DFT results

When NiVF6 (R-3) is calculated with r²SCAN+rVV10, the cell volume (hexagonal axes, 24 atoms) is 272.9 Å³ and the volume per atom is 11.37 Å³.
We ran r2SCAN on MnCo5Tl6 (Cmmm) (remark: doubtful) and found that its cell volume (24 atoms) is 424.8 Å³.
When Al2NP (P-4m2) is calculated with MACE-MPA-0 (machine-learned potential), the conventional cell volume (4 atoms) is 59.06 Å³.
When BaCo2Sb2 (Fmmm) is calculated with PBEsol, the cell volume (Z = 4) is 440.0 Å³ and the volume per atom is 22.00 Å³.